DFT results

Crystal, Functional, Frequency of the strongest IR mode [1/cm], IR intensity of the most intense mode [km/mol], Total intensity of the IR-active modes [km/mol], Largest ω_LO among the polar modes [1/cm]
stibnite (diantimony trisulfide), r2SCAN+rVV10 and r2SCAN, 111, 1521, 3951, 345